DFT results

Within HSE06 + SOC, electrons in BaSe$_{2}$S (P-42$_{1}$m) is found to have an absolute Seebeck coefficient S(T = 600 K) at doping level N = 1e+18 cm⁻³ of -557 μV/K, an absolute Seebeck coefficient S(T = 600 K) at doping level N = 1e+19 cm⁻³ of -360 μV/K, an absolute Seebeck coefficient S(T = 600 K) at doping level N = 1e+20 cm⁻³ of -177 μV/K and an absolute Seebeck coefficient S(T = 600 K) at doping level N = 1e+21 cm⁻³ of -75 μV/K.
Within GGA-PBEsol, PbSnRh (Cmce) (1/1 superlattice) is found to have an electronic DOS in a window of about ±0.4 eV centered on the Fermi energy of 0.454 states/eV per atom.
Within r²SCAN, K$_{2}$TlC$_{2}$O$_{6}$ (C2/m) is found to have a carbon electric field gradient (V$_{zz}$) of 2.72 ×10²¹ V/m² and a carbon electric field gradient (EFG) asymmetry parameter of 0.36.
Within r²SCAN+rVV10 with HSE06 band edges, an arsenic vacancy (V$_\text{As}$) in Ag$_{3}$K$_{3}$As$_{2}$ (R-3m) is found to have a number of unpaired spins in charge state +1 of 0.00 and a number of unpaired spins in charge state 0 of 1.
GaPdAg$_{2}$F$_{6}$ (P-1) was studied in r²SCAN, where its mean Pd spin moment together with the spin it induces in its surroundings equals 1 μB.
A scandium vacancy (V$_\text{Sc}$) in scandium tellurate (P4$_{2}$/mnm) was studied in r²SCAN with HSE06 band edges (remark: further charges may be stable), where its E$_{ZPL}$ (electron capture, initial charge -2) equals 2.91 eV, its reorganization energy for electron capture by the q = -2 defect equals 1.24 eV, its mean phonon energy of the q → q − 1 electron-capture transition with q = -2 equals 60 meV, its HR factor S, lower limit (e⁻ capture, charge state -2) equals 20.6, its classical energy barrier to non-radiative electron capture by the defect in charge state -2 equals 0.57 eV and its PL peak position for radiative electron capture by the -2 charge state equals 1.68 eV.
Within r²SCAN+rVV10, Na6CdI8 (Fm-3m) is found to have an E(VB) − E(VB−1) of 0.00 eV.
Al2SeS2 (C2/m) was studied in r²SCAN+rVV10, where its formation energy per atom equals -1.12 eV/atom.
InSc$_{2}$(10-10) (P6$_{3}$/mmc) (top layer half a layer of Sc, then ScIn) was studied in r²SCAN, where its surface energy per unit area equals 1.37 J m-2.
Within GGA-PBEsol, Mn2CoGe (F-43m) (+3% shear strain between [110] and [001]) (remark: doubtful; without LO-TO splitting) is found to have a highest Γ-point phonon frequency of 281 1/cm.
Within r²SCAN+U, RhNiBO$_{5}$ (P-1) (remark: metallic, and in good metals electrons carry most of the heat) is found to have a ratio of bulk modulus to shear modulus of 1.84, a longitudinal sound velocity of 7.29 km/s, a transverse acoustic velocity of 4.10 km/s, a mean sound velocity v$_{m}$ of 4.56 km/s, a Debye temperature θ$_{D}$ of 643 K and a minimum lattice contribution to the thermal conductivity of 1.9 W m⁻¹ K⁻¹.
Cs2USe3 (Cmcm) was studied in r²SCAN+rVV10, where its E above hull equals 40 meV per atom, its cohesive energy equals 4.13 eV/atom, its mass per unit volume equals 5.08 g/cm³ and its formation enthalpy with spin-orbit coupling equals -1.522 eV/atom.
Within r²SCAN, Cu$_{2}$BiO$_{4}$ (Fddd) is found to have a V/N of 12.5 Å³ per atom.
Hf2TiS3 (P-62c) was studied in r²SCAN, where its V/N equals 16.5 Å³ per atom.
Ir$_{3}$RhK$_{4}$S$_{8}$ (R-3m) was studied in r²SCAN, where its avg. Bader vol. (K) equals 19.5 Å³, its avg. Bader vol. (Rh) equals 15.2 Å³, its avg. Bader vol. (Ir) equals 17.0 Å³ and its avg. Bader vol. (S) equals 21.9 Å³.
Within GGA-PBEsol, a neutral cadmium vacancy (V$_\text{Cd}$) (site 3 of 3) in cadmium selenide (R3m) (Se-rich case, periodic cell with 24 atoms) (remark: doubtful) is found to have a formation energy E$_{f}$ of 2.20 eV.